At the DFT-PBE level, orthorhombic MgCaAsBr (Pmm2, no. 25) shows a cell volume V of 134.0 Å³ and a number of formula units Z of 1.
According to hybrid DFT (HSE06), V4PbC2As (P-6m2) has a cell volume V (8 atoms) of 101.4 Å³.
According to DFT (r2SCAN), AgAu5Zn3 (P63/mcm) has a cell volume V (Z = 2) of 294.8 Å³ and a volume per atom of 16.38 Å³.
According to DFT-PBEsol, trigonal ZnMgTe$_2$ (P3m1, no. 156) has a cell volume V of 244.9 Å³ and a number of formula units Z of 2.
At the DFT-PBEsol level, orthorhombic RhTaGe (Pnma, no. 62) shows a cell volume V of 180.5 Å³ and a number of atoms in the cell of 12.
According to ωB97X, monoclinic SnAu$_2$MgSSe$_3$ (Cm, no. 8) has a cell volume V (Z = 2) of 432.1 Å³.
At the vdW-DF2 level, orthorhombic PbFeO$_4$B (Pnma, no. 62) shows a cell volume V of 370.4 Å³, a number of formula units Z of 4 and a volume per atom of 13.23 Å³.
At the DFT (r2SCAN) level, hexagonal SnCd$_2$K$_2$Sb (P$\bar{6}$m2, no. 187) shows a cell volume V (Z = 1) of 211.0 Å³ and a volume per atom of 35.16 Å³.
At the DFT (r2SCAN) level, tetragonal Au$_4$PtPd$_4$ (I4/mmm, no. 139) shows a cell volume V (18 atoms) of 289.1 Å³.
At the DFT (r2SCAN) level, tetragonal Pb$_2$Rh (I4/mcm, no. 140) shows a cell volume V of 265.9 Å³, a number of atoms in the cell of 12 and a volume per atom of 22.16 Å³.
According to MACE-MPA-0 (machine-learned potential), Sr2ZrTiO6 (Pmm2) has a cell volume V of 138.0 Å³ and a number of formula units Z of 1.
At the PET-OMat-S (machine-learned potential) level, tetragonal Al$_4$Co$_3$Mn (P4/mmm, no. 123) shows a cell volume V (Z = 1) of 95.53 Å³.
At the DFT-PBEsol level, hexagonal ZnAgZr (P$\bar{6}$2m, no. 189) shows a cell volume V (9 atoms) of 160.1 Å³.
At the DFT (r2SCAN) level, tetragonal InPt$_2$CaBa$_4$ (I4/mcm, no. 140) shows a cell volume V of 1179 Å³ and a number of formula units Z of 4.
According to DFT-PBEsol, tetragonal AlCd$_7$ (P4/mmm, no. 123) has a cell volume V (Z = 1) of 165.2 Å³.
At the hybrid DFT (HSE06) level, orthorhombic PtZnTi$_4$ (Cmmm, no. 65) shows a cell volume V (Z = 2) of 191.3 Å³.
According to DFT-PBEsol, Tl2FeSnTe4 (I-42m) has a cell volume V of 482.1 Å³ and a number of formula units Z of 2.
According to DFT (LDA), monoclinic MnHg$_2$CdS$_4$ (Cm, no. 8) (remark: not the ground state) has a cell volume V (16 atoms) of 373.3 Å³.
At the r²SCAN+D4 level, trigonal HfSc$_2$H$_6$ (P$\bar{3}$m1, no. 164) shows a cell volume V of 78.57 Å³, a number of formula units Z of 1 and a volume per atom of 8.730 Å³.
At the DFT (LDA) level, face-centered cubic Ti shows a cell volume V of 64.45 Å³ and a number of atoms in the cell of 4.
At the r²SCAN+rVV10 level, triclinic C$_{14}$H$_{26}$PdO$_6$ (P$\bar{1}$, no. 2) shows a cell volume V (47 atoms) of 395.4 Å³ and a volume per atom of 8.413 Å³.
According to DFT (r2SCAN), monoclinic HfCr$_3$MgN$_5$ (Cm, no. 8) has a cell volume V of 194.8 Å³, a number of atoms in the cell of 20 and a volume per atom of 9.740 Å³.
According to DFT (r2SCAN), tetragonal AlYO$_3$ (I4/mcm, no. 140) has a cell volume V of 200.8 Å³, a number of atoms in the cell of 20 and a volume per atom of 10.04 Å³.
According to PET-MAD-S 1.6+D3(BJ) (machine-learned potential), trigonal AlGaInAs$_3$ (P3m1, no. 156) has a cell volume V of 145.9 Å³, a number of formula units Z of 1 and a volume per atom of 24.31 Å³.